Fe4B6O12S (Cm); r²SCAN+U; cell volume per atom 10.0 Å³/atom
In2ZrF6 (C2/m), uniaxial strain ∥ [100]: +2%; DFT (PBEsol); cell volume per atom 19.3 Å³/atom
BaLaH2OI (P4/nmm); r²SCAN+rVV10; theoretical density 5.15 g/cm^3; decomposition energy (negative if stable) 64 meV per atom; atomisation energy per atom 4.46 eV per atom
VSe(10-12) surface (P6_3/mmc), top layer Se, then 2 V, from the bulk band edges; r2SCAN meta-GGA; surface ionization energy 4.43 eV
TaTiMo2Si4 (Pm); PET-MAD-S 1.6 (machine-learned potential); bulk modulus B 199 GPa
SrAl2S4 (I422); DFT (PBEsol) (remark: doubtful); directional harmonic mean hole mass ⟨1/m_h*⟩⁻¹ 1.335 m_e
InSiS3 (P-31m), T = 300 K; r²SCAN+rVV10; lattice thermal conductivity 5.3 W/mK; isotope-pure lattice thermal conductivity (LTC) 5.3 W/mK; lattice thermal conductivity at a grain size of 100 nm 2.8 W/mK; lattice contribution to the thermal diffusivity 3.2 mm²/s; isochoric heat capacity per unit volume 1.64 MJ/(m³ K); heat-capacity-weighted relative anharmonic linewidth (% of phonon frequency) 1.9
SrAg2SnS3Se (P1), uniaxial strain ∥ [010]: +0.75%; DFT (PBEsol); cell volume per atom 23.8 Å³/atom
BaSr2CaCu (P4/mmm); r2SCAN meta-GGA; principal EFG component V_zz at the Cu site 2.93 ×10²¹ V/m²; asymmetry parameter of the electric field gradient at Cu 0.00; magnitude of e²qQ/h at the Cu site 15.6 MHz; highest Cu NQR frequency 7.80 MHz
NbIr (P4/mmm), uniaxial strain ∥ [001]: +1%; HSEsol; theoretical energy gap 0.00 eV [expt.: unstrained NbIr (phase not stated): band gap = 0 eV (a metal, no gap)]
Pt2Ge5 (C2/c); r2SCAN meta-GGA; DOS at the Fermi level 0.22 per eV per atom
C13H22O5 (P-1); r²SCAN+rVV10; energy separation between the two highest valence bands 0.19 eV
Fe2TiSn (P4/mmm); r²SCAN with spin–orbit coupling; μ_orb of Sn (spins ∥ c) 0.003 μB
ordered Rb0.25Na0.75Li3SiO4 (I4/m); r2SCAN meta-GGA; Fröhlich coupling constant α for electrons 3.10; polaron binding energy for electrons 199 meV; polaron effective mass m*_p (electron) 1.1 m_e; Fröhlich coupling constant α for holes 7.38; average LO phonon energy 61 meV
In2GaN3 (P-3m1); GLLB-SC; theoretical E_g^dir 1.231 eV
Sr2ScAlO5 (Ima2), T = 600 K; r2SCAN meta-GGA; κ_L along a 1.6 W/mK; LTC along the b-axis 1.8 W/mK; lattice thermal conductivity along the c axis 2.2 W/mK